{"formula": "FeMn2N8Sr8", "sg": "#12", "xc": "DFT (r2SCAN)", "Mn local moment [μB]": 1.21, "Fe local moment [μB]": -2.50}
{"formula": "BaSrCuGa", "sg": "R3m", "xc": "r2SCAN+rVV10", "Ba local moment [μB]": 0.04}
{"formula": "NaNp2PdSe4", "sg": "#63", "xc": "DFT (r2SCAN)", "Pd local moment [μB]": -0.15, "Np local moment [μB]": 3.55}
{"formula": "As2BeMnRb", "sg": "#119", "xc": "DFT (r2SCAN)", "Mn local moment [μB]": 3.70, "As local moment [μB]": -0.07}
{"formula": "Br8KNpPb2", "sg": "#10", "xc": "r2SCAN+U", "Np local moment [μB]": 3.78}
{"formula": "BaCo2O6Sr", "sg": "#187", "xc": "r2SCAN+U", "Co local moment [μB]": 0.96}
{"formula": "BaFRhSb", "sg": "#129", "xc": "DFT (r2SCAN)", "Rh local moment [μB]": 0.29}
{"formula": "Rb3Pa2H2O5", "sg": "I4/mmm", "xc": "DFT (r2SCAN)", "Pa local moment [μB]": 0.40}